DFT results

crystal  symmetry  functional  result
BaLa2Co  C2/m, No. 12  r2SCAN  nearest-neighbour La–Co distance 2.67 Å; dNN(Ba–Ba) 4.13 Å
K3Ag2HgF9  C2/m, No. 12  r2SCAN  nearest-neighbour Ag–F distance 2.11 Å; nearest-neighbour Hg–F distance 2.22 Å; nearest-neighbour K–F distance 2.79 Å
Cu3Fe4(PO4)6  P-1  r2SCAN+U  nearest-neighbour P–O distance 1.50 Å; nearest-neighbour Fe–O distance 1.85 Å; nearest-neighbour Cu–O distance 1.90 Å
TiZn2Al  P4/mmm, No. 123  r2SCAN  nearest-neighbour Ti–Al distance 2.74 Å; dNN(Zn–Zn) 2.74 Å
Tl2AcPu3O12  R-3m, No. 166  r2SCAN  nearest-neighbour Pu–O distance 1.84 Å; nearest-neighbour Tl–O distance 2.68 Å; nearest-neighbour Ac–O distance 2.72 Å
Ra3Cu2H8  R-3m  r2SCAN  nearest-neighbour Cu–H distance 1.62 Å; nearest-neighbour Ra–H distance 2.82 Å
Sr2Au4GaSi3  P-4m2, No. 115  r2SCAN  nearest-neighbour Au–Si distance 2.49 Å; nearest-neighbour Au–Ga distance 2.60 Å; nearest-neighbour Sr–Si distance 3.35 Å
C12H10Cl2N2Zn  P-1  r2SCAN+rVV10  nearest-neighbour H–C distance 1.08 Å; nearest-neighbour N–C distance 1.29 Å; nearest-neighbour N–Zn distance 2.04 Å; nearest-neighbour Zn–Cl distance 2.19 Å
RbTlHfSe3  P2_1/m, No. 11  r2SCAN+rVV10  nearest-neighbour Hf–Se distance 2.54 Å; nearest-neighbour Tl–Se distance 3.00 Å; nearest-neighbour Rb–Se distance 3.30 Å
barium manganese tetrafluoride  I4_1/amd, No. 141  r2SCAN+U  nearest-neighbour Mn–F distance 1.99 Å; nearest-neighbour Ba–F distance 2.63 Å
KTa2Cl11  P-1, No. 2  r2SCAN+rVV10  nearest-neighbour Ta–Cl distance 2.26 Å; nearest-neighbour K–Cl distance 3.16 Å
Ba2NiPd3Sb4  P-4m2, No. 115  r2SCAN  nearest-neighbour Ni–Sb distance 2.68 Å; nearest-neighbour Pd–Sb distance 2.68 Å; nearest-neighbour Ba–Ni distance 3.52 Å
Ca3Pd2Sb4  C2/m  r2SCAN+rVV10  nearest-neighbour Pd–Sb distance 2.69 Å; nearest-neighbour Ca–Pd distance 2.99 Å; nearest-neighbour Ca–Sb distance 3.24 Å
Rb2PbAs2O7  C2/c  r2SCAN  nearest-neighbour As–O distance 1.66 Å; nearest-neighbour Pb–O distance 2.52 Å; nearest-neighbour Rb–O distance 2.87 Å
PaFeH5  Immm, No. 71  r2SCAN  nearest-neighbour Fe–H distance 1.58 Å; nearest-neighbour Pa–H distance 2.22 Å
spinel magnesium cobaltite  -  r2SCAN+U  nearest-neighbour Co–O distance 1.92 Å; nearest-neighbour Mg–O distance 1.94 Å